Simulation summary

Formula; Symmetry; Theory; Remark; Result
LaAgSb2; P4/nmm; r2SCAN+SOC; The undoped crystal's own electrons and holes change the coefficient by 10 μV/K or more up to 10²¹ per cm³ at 300 K, up to 10²¹ at 600 K and up to 10²¹ at 900 K, and the second set's often at heavier doping and lower temperature too. Those values, of which some even have their sign reversed, hang on the overlap, and on giving electrons and holes the same relaxation time. r2SCAN can close a real gap; "electrical conductivity per relaxation time σ/τ of the undoped material at 300 K 340 ×10¹⁸ per Ω m s; electrical conductivity per relaxation time σ/τ of the undoped material at 600 K 330 ×10¹⁸ per Ω m s; electrical conductivity per relaxation time σ/τ of the undoped material at 900 K 330 ×10¹⁸ per Ω m s"
TlHoS2; R-3m; r2SCAN+SOC; -; "relaxation-time-normalized electrical conductivity of the undoped crystal parallel to the a axis at 900 K 0.00032 ×10¹⁸ per Ω m s; intrinsic σ/τ along c at 900 K 0.00072 ×10¹⁸ per Ω m s"
orthorhombic CaPbO3; -; HSE06+SOC; -; "relaxation-time-normalized electrical conductivity of the undoped crystal parallel to the a axis at 900 K 0.00022 ×10¹⁸ per Ω m s; intrinsic σ/τ along b at 900 K 0.00020 ×10¹⁸ per Ω m s; intrinsic σ/τ along c at 900 K 0.00018 ×10¹⁸ per Ω m s"
Sb2TeSe2; R3m; r2SCAN+SOC; The undoped crystal's own electrons and holes change the coefficient by 10 μV/K or more up to 10¹⁹ per cm³ at 600 K and up to 10²⁰ at 900 K, and the second set's often at heavier doping and lower temperature too. Those values hang on the gap, and on giving electrons and holes the same relaxation time. r2SCAN usually makes a gap too narrow. HSE06 gives these bands a gap of 0.32 eV; "relaxation-time-normalized electrical conductivity of the undoped crystal parallel to the a axis at 300 K 0.019 ×10¹⁸ per Ω m s; relaxation-time-normalized electrical conductivity of the undoped crystal parallel to the a axis at 600 K 0.51 ×10¹⁸ per Ω m s; relaxation-time-normalized electrical conductivity of the undoped crystal parallel to the a axis at 900 K 2.2 ×10¹⁸ per Ω m s; intrinsic σ/τ along c at 300 K 0.0094 ×10¹⁸ per Ω m s; intrinsic σ/τ along c at 600 K 0.25 ×10¹⁸ per Ω m s; intrinsic σ/τ along c at 900 K 1.0 ×10¹⁸ per Ω m s"
Sc3IrC4; Immm; r2SCAN+SOC; The undoped crystal's own electrons and holes change the coefficient by 10 μV/K or more up to 10²¹ per cm³ at 300 K, up to 10²¹ at 600 K and up to 10²¹ at 900 K, and the second set's often at heavier doping and lower temperature too. Those values hang on the overlap, and on giving electrons and holes the same relaxation time. r2SCAN can close a real gap; "intrinsic σ/τ along c at 300 K 51 ×10¹⁸ per Ω m s; intrinsic σ/τ along c at 600 K 52 ×10¹⁸ per Ω m s; intrinsic σ/τ along c at 900 K 53 ×10¹⁸ per Ω m s"
LiSi2B; P42/nmc; HSE06+SOC; -; electrical conductivity per relaxation time σ/τ of the undoped material at 900 K 0.00050 ×10¹⁸ per Ω m s
Ag2HgSnTe2S2; Fmm2; r2SCAN+SOC; The undoped crystal's own electrons and holes change the coefficient by 10 μV/K or more up to 10¹⁹ per cm³ at 300 K, up to 10²⁰ at 600 K and up to 10²⁰ at 900 K, and the second set's often at heavier doping and lower temperature too. Those values, of which some even have their sign reversed, hang on the overlap, and on giving electrons and holes the same relaxation time. r2SCAN can close a real gap. HSE06 gives these bands a gap of 0.29 eV; "relaxation-time-normalized electrical conductivity of the undoped crystal parallel to the a axis at 300 K 1.6 ×10¹⁸ per Ω m s; relaxation-time-normalized electrical conductivity of the undoped crystal parallel to the a axis at 600 K 4.3 ×10¹⁸ per Ω m s; relaxation-time-normalized electrical conductivity of the undoped crystal parallel to the a axis at 900 K 8.8 ×10¹⁸ per Ω m s; intrinsic σ/τ along b at 300 K 0.85 ×10¹⁸ per Ω m s; intrinsic σ/τ along b at 600 K 2.3 ×10¹⁸ per Ω m s; intrinsic σ/τ along b at 900 K 4.4 ×10¹⁸ per Ω m s"
InGeS3; P-31m; r2SCAN+SOC; -; electrical conductivity per relaxation time σ/τ of the undoped material at 900 K 0.0011 ×10¹⁸ per Ω m s